Task: estimate the GW (G0W0@r²SCAN) result for ZnCrVO4 in Imma.
Answer: distance between the two spins' valence tops 1.02 eV, distance between the two spins' conduction bottoms 0.93 eV, quasiparticle weight at valence top 0.63 and quasiparticle weight at conduction bottom 0.64